Calculated properties

Q: What does r2SCAN meta-GGA give for a pair made of a B atom occupying a Si lattice site and a Mg atom occupying a Si lattice site in beta-Si3N4 [P63/m]?
A: The pairing energy (isolated defects minus complex) for (B_Si–Mg_Si)^0 formed from B_Si^0 + Mg_Si^0 is 0.42 eV, the pairing energy (isolated defects minus complex) for (B_Si–Mg_Si)^2- formed from B_Si^- + Mg_Si^- is 0.10 eV and the pairing energy (isolated defects minus complex) for (B_Si–Mg_Si)^3- formed from B_Si^- + Mg_Si^2- is -1.07 eV.

Task: estimate the HSE06 hybrid DFT result for a pair made of a Hf atom occupying an Al lattice site and a Hf atom occupying an Al lattice site in alpha-Al2O3.
Answer: pairing energy (isolated defects minus complex) for E_F at the VBM -0.36 eV, pairing energy (isolated defects minus complex) for E_F at midgap -0.36 eV and pairing energy (isolated defects minus complex) for neutral pair from neutral constituents 1.72 eV

Q: What does r2SCAN meta-GGA give for Si on C's site next to interstitial C in 4H-SiC [P63mc] (remark: Si_C–C_i(+2) has rearranged away from the named sites)?
A: The pairing energy (isolated defects minus complex) for (Si_C–C_i)^2+ formed from Si_C^0 + C_i^2+ is 3.15 eV.

Task: estimate the HSE06 hybrid DFT result for Ge on Al's site next to Y on Al's site in wurtzite AlN [P63mc].
Answer: pairing energy (isolated defects minus complex) for (Ge_Al–Y_Al)^+ formed from Ge_Al^+ + Y_Al^0 0.02 eV

Task: estimate the HSE06 hybrid DFT result for a pair made of a Sb atom occupying a Ge lattice site and a Sb atom occupying a Ge lattice site in rutile GeO2 [P42/mnm].
Answer: pairing energy (isolated defects minus complex) for E_F at the VBM -0.41 eV, pairing energy (isolated defects minus complex) for E_F at midgap -0.41 eV, pairing energy (isolated defects minus complex) for E_F at the CBM -0.41 eV and pairing energy (isolated defects minus complex) for neutral pair from neutral constituents -0.41 eV

Task: estimate the HSE06 hybrid DFT result for a pair made of a F atom occupying an O lattice site and the Si vacancy in tetragonal ZrSiO4 [I41/amd] (remark: F_O–v_Si can rearrange into a lower defect; the host may rearrange around v_Si(-1); v_Si can rearrange into a lower defect).
Answer: pairing energy (isolated defects minus complex) for (F_O–V_Si)^0 formed from F_O^+ + V_Si^- 2.45 eV

Task: estimate the r2SCAN meta-GGA result for a pair made of a Na atom occupying a Zn lattice site and a Na atom occupying a Zn lattice site in wurtzite ZnO [P63mc] (remark: a level of Na_Zn may be missing).
Answer: pairing energy (isolated defects minus complex) for (Na_Zn–Na_Zn)^2- formed from Na_Zn^- + Na_Zn^- -0.54 eV

Task: estimate the r2SCAN meta-GGA result for a pair made of a Fe atom occupying a Ga lattice site and a H interstitial defect in β-Ga2O3.
Answer: pairing energy (isolated defects minus complex) for (Fe_Ga–H_i)^2+ formed from Fe_Ga^+ + H_i^+ -0.39 eV, pairing energy (isolated defects minus complex) for (Fe_Ga–H_i)^+ formed from Fe_Ga^0 + H_i^+ 0.04 eV and pairing energy (isolated defects minus complex) for (Fe_Ga–H_i)^0 formed from Fe_Ga^- + H_i^+ 0.66 eV

Q: What does r2SCAN meta-GGA give for a pair made of a F atom occupying an O lattice site and a Mg atom occupying a Sc lattice site in bixbyite Sc2O3?
A: The pairing energy (isolated defects minus complex) for (F_O–Mg_Sc)^0 formed from F_O^+ + Mg_Sc^- is 0.50 eV.

Q: What does HSE06 hybrid DFT give for a pair made of a P atom occupying a Si lattice site and a Si-on-Hf antisite defect in tetragonal HfSiO4 [I41/amd] (remark: the host may rearrange around Si_Hf(+2))?
A: The pairing energy (isolated defects minus complex) for E_F at the VBM is -0.36 eV.

Task: estimate the HSE06 hybrid DFT result for a pair made of an Al atom occupying a Hf lattice site and a La atom occupying a Hf lattice site in HfZrO4 [Pc] (an ordered alloy) (remark: the host may rearrange around Al_Hf–La_Hf(0)).
Answer: pairing energy (isolated defects minus complex) for (Al_Hf–La_Hf)^0 formed from Al_Hf^0 + La_Hf^0 1.59 eV

Q: What does HSE06 hybrid DFT give for a pair made of an Al atom occupying a Ga lattice site and a C atom occupying a N lattice site in wurtzite GaN?
A: The pairing energy (isolated defects minus complex) for E_F at midgap is -0.25 eV, the pairing energy (isolated defects minus complex) for E_F at the CBM is -0.25 eV and the pairing energy (isolated defects minus complex) for neutral pair from neutral constituents is -0.21 eV.

Q: What does HSE06 hybrid DFT give for a pair made of a N atom occupying an O lattice site and the Y vacancy in cubic Y2O3?
A: The pairing energy (isolated defects minus complex) for E_F at midgap is 0.95 eV and the pairing energy (isolated defects minus complex) for neutral pair from neutral constituents is 4.46 eV.

Q: What does HSE06 hybrid DFT give for a pair made of B at a substitutional site and an O interstitial defect in diamond-cubic Ge [Fd-3m]?
A: The pairing energy (isolated defects minus complex) for E_F at the VBM is 0.99 eV, the pairing energy (isolated defects minus complex) for E_F at midgap is 0.99 eV, the pairing energy (isolated defects minus complex) for E_F at the CBM is 0.99 eV and the pairing energy (isolated defects minus complex) for neutral pair from neutral constituents is 0.99 eV.

Task: estimate the HSE06 hybrid DFT result for Ga on Cd's site next to Na on Cd's site in zinc-blende CdTe [F-43m].
Answer: pairing energy (isolated defects minus complex) for E_F at the VBM 0.34 eV, pairing energy (isolated defects minus complex) for E_F at midgap 0.34 eV, pairing energy (isolated defects minus complex) for E_F at the CBM 0.34 eV and pairing energy (isolated defects minus complex) for neutral pair from neutral constituents 1.86 eV

Task: estimate the HSE06 hybrid DFT result for a pair made of a C atom occupying an O lattice site and a Cu interstitial defect in monoclinic HfO2 [P21/c] (remark: a level of C_O–Cu_i may be missing).
Answer: pairing energy (isolated defects minus complex) for E_F at midgap 1.41 eV and pairing energy (isolated defects minus complex) for neutral pair from neutral constituents 3.85 eV

Q: What does PBE0 give for C on O's site next to a vacancy of O in bixbyite In2O3 [Ia-3] (remark: C_O–v_O(+6) may not be converged; the host may rearrange around C_O(+4))?
A: The pairing energy (isolated defects minus complex) for (C_O–V_O)^6+ formed from C_O^4+ + V_O^2+ is -1.61 eV.

Task: estimate the HSE06 hybrid DFT result for a pair made of an Al atom occupying a Ti lattice site and a N atom occupying an O lattice site in anatase TiO2 [I41/amd] (remark: the host may rearrange around Al_Ti–N_O(0)).
Answer: pairing energy (isolated defects minus complex) for neutral pair from neutral constituents 1.25 eV

Task: estimate the HSE06 hybrid DFT result for a pair made of a Ta atom occupying a W lattice site and a H interstitial defect in 2H-WSe2.
Answer: pairing energy (isolated defects minus complex) for E_F at the VBM 0.68 eV, pairing energy (isolated defects minus complex) for E_F at midgap 0.68 eV, pairing energy (isolated defects minus complex) for E_F at the CBM 0.41 eV and pairing energy (isolated defects minus complex) for neutral pair from neutral constituents 1.86 eV

Q: What does HSE06 hybrid DFT give for Au on Si's site next to interstitial Si in diamond cubic Si [Fd-3m]?
A: The pairing energy (isolated defects minus complex) for E_F at the CBM is 2.83 eV.

Task: estimate the r2SCAN meta-GGA result for a pair made of a N atom occupying an O lattice site and the Al vacancy in rhombohedral LaAlO3 [R-3c] (remark: the host may rearrange around v_Al(-1)).
Answer: pairing energy (isolated defects minus complex) for (N_O–V_Al)^2+ formed from N_O^3+ + V_Al^- 6.01 eV

Task: estimate the r2SCAN meta-GGA result for a pair made of an O-on-N antisite defect and a H interstitial defect in orthorhombic Si2N2O [Cmc21] (remark: O_N–H_i(+2) is lower with its parts further apart).
Answer: pairing energy (isolated defects minus complex) for (O_N–H_i)^2+ formed from O_N^+ + H_i^+ -1.08 eV